Crystal, Symmetry, Theory, Remark, Result
TcTe2O6, P4bm, r2SCAN meta-GGA, -, net moment per formula unit 0.00 μB
VNbO4, I-4m2, SCAN, another spin order may be lower, magnetic moment 1.98 μB per formula unit
orthorhombic strontium fluoride, -, r2SCAN meta-GGA, -, magnetic moment 0.00 μB/formula unit
Cs2SrCrI6, C2/m, r2SCAN+U+rVV10, -, net moment m per formula unit 4.0 μB
TiFe2Ga, P4/mmm, r2SCAN-L, -, net magnetic moment 0.46 μB/formula unit
Dy2(CN2)NCl, Cmmm, r2SCAN+rVV10, 4f moments left out, magnetic moment 0.00 μB per formula unit
Rb2TcCl2F4, C2/m, r2SCAN meta-GGA, -, total spin moment 0.00 μB per formula unit
Ti2Nb11B11O48, C2, r2SCANh, -, total magnetic moment 0.00 μB/formula unit
WMoF6, P4/mmm, HSE06 hybrid DFT, -, magnetic moment 0.00 μB/formula unit
K4CaSb2, P-4m2, DFT (PBE), -, net magnetic moment 0.00 μB/formula unit
Pt8Ni2ZnHg, I4/mmm, HISS, another spin order may be lower, total magnetic moment 3.82 μB/formula unit
Y2Pt3Si, Pmmn, r2SCAN meta-GGA, -, total spin moment 0.00 μB per formula unit
RbCrI3, C2/m, ωB97X, another spin order may be lower, net moment per formula unit 4.0 μB
B2 ErZn, -, revPBE, another spin order may be lower, net magnetisation 2.38 μB per formula unit
magnesium orthotellurate (Mg3TeO6), R-3, r2SCAN+rVV10, -, net moment per formula unit 0.00 μB
Ba2FeO3Br, P4/nmm, r2SCAN+U+rVV10, -, magnetic moment per formula unit 0.00 μB
InNb4Te8, Imm2, r2SCAN+rVV10, -, net magnetisation 1.00 μB per formula unit
lanthanum pentaphosphide (LaP5), P2_1/m, r2SCAN meta-GGA, -, magnetic moment 0.00 μB per formula unit
Y2MnRu2, Immm, r2SCAN meta-GGA, other calculations of this phase find no net moment, magnetic moment 3.4 μB/formula unit
HfTa2C2, Immm, r2SCAN meta-GGA, -, magnetic moment 0.00 μB per formula unit
Ba6MgCu2, Immm, r2SCAN meta-GGA, -, magnetic moment 0.23 μB per formula unit
FeCoPdAu, Pmmm, BLYP, another spin order may be lower, net moment m per formula unit 4.97 μB
YSiI, P-3m1, DFT (PBE), -, magnetic moment 0.00 μB/formula unit
tellurium dioxide (TeO2), P2_1/c, DFT (PBEsol), -, net moment 0.00 μB/formula unit
C15 LaRh2, Fd-3m, r2SCAN meta-GGA, -, total spin moment 0.00 μB/formula unit
LiNi7O8, P-1, r2SCAN meta-GGA, the magnetic order is undecided, magnetic moment 0.00 μB per formula unit
CrOBr2, Immm, r2SCAN+rVV10, -, net magnetic moment 0.00 μB per formula unit
CsCu7, P-3m1, r2SCAN+rVV10, -, total spin moment 0.00 μB/formula unit
caledonite Pb5Cu2(CO3)(SO4)3(OH)6, -, r2SCAN+U+rVV10, -, magnetic moment per formula unit 0.00 μB
KNaUCl6, Cm, N12-SX, another spin order may be lower, magnetic moment per formula unit 2.00 μB
LiZr2Nb2Ge2O, P4/nmm, DFT (PBEsol), -, net magnetisation 0.00 μB per formula unit
cesium thallium trichloride (CsTlCl3), R-3, r2SCAN+rVV10, -, net magnetic moment 0.00 μB/formula unit